[r²SCAN] Zn-on-Ga or Zn-on-In substitutional defect at the interface of In0.5Ga0.5As on (001) InP, 1.43×10¹⁴ per cm²: segregation energy (from the interior of InP) = -0.20 eV, segregation energy (from the interior of In0.5Ga0.5As) = 0.04 eV, partition energy (inside In0.5Ga0.5As less inside InP) = -0.24 eV